DFT results

Formula  Symmetry  Case  Functional  Remark  Result
Sr6AlIr2O12  C2/m  -  r2SCAN meta-GGA  -  Pugh ratio (K/G) 1.86; longitudinal sound velocity 6.03 km s⁻¹; sound velocity v<sub>T</sub> (shear mode) 3.38 km s⁻¹; mean sound velocity v<sub>m</sub> 3.76 km s⁻¹; Θ<sub>D</sub> 471 K; κ<sub>ph</sub>,min 1.3 W m⁻¹ K⁻¹
CaHfN2  R-3m  -  HSE06 hybrid DFT  -  calculated VBM–CBM gap 1.49 eV
Ti<sub>2</sub>CrCo  P4/mmm  -  r2SCAN+SOC  -  spin-only magnetisation 0.31 T
GaSb2O6  P42/mnm  -  HSE06 hybrid DFT  -  calculated VBM–CBM gap 0.00 eV
TiV<sub>6</sub>W  Amm2  -  r2SCAN meta-GGA  -  bulk elastic modulus 157 GPa
Zr<sub>3</sub>S<sub>2</sub>Se<sub>4</sub>  R3  +1% uniaxial strain along [0001]  GFN1-xTB (tight binding)  doubtful: it relaxed to a cell whose proportions differ from the given one's by over 8%  lowest Γ-point phonon frequency excluding acoustic modes (imaginary reported as negative) 48.55 cm^-1
WSTe  -  neutral antisite W on the Te sublattice in a sheet, 48-atom cell  r2SCAN+rVV10  doubtful  VBM depth below vacuum 5.18 eV
Al<sub>2</sub>SnSe  I-42d  -  r2SCAN meta-GGA  -  lowest Γ-point phonon frequency excluding acoustic modes (imaginary reported as negative) 71.40 cm^-1; mean electronic dielectric constant ε<sub>∞</sub> 11.13; long-wavelength refractive index n<sub>∞</sub> averaged over polarisation directions 3.336
BaSr  P-6m2  -  PET-OMat-S (machine-learned potential)  -  atomic volume 59.0 Å³/atom
4H-SiC  P6<sub>3</sub>mc  native C interstitial  HSE06 hybrid DFT  another spin is within 0.1 eV  total magnetic moment in charge state 0 2 Bohr magnetons
monoclinic MnV<sub>2</sub>O<sub>6</sub>  -  -  r2SCAN+U  -  bulk elastic modulus 79 GPa
Ni<sub>5</sub>Ga<sub>2</sub>Te<sub>4</sub>  P-3m1  -  r2SCAN+rVV10  -  orbital-resolved DOS at E<sub>F</sub> for Ni 3d (eV⁻¹ per Ni atom) 0.55; orbital-resolved DOS at E<sub>F</sub> for Ga 4s (eV⁻¹ per Ga atom) 0.054; orbital-resolved DOS at E<sub>F</sub> for Ga 4p (eV⁻¹ per Ga atom) 0.19; orbital-resolved DOS at E<sub>F</sub> for Te 5s (eV⁻¹ per Te atom) 0.027; orbital-resolved DOS at E<sub>F</sub> for Te 5p (eV⁻¹ per Te atom) 0.48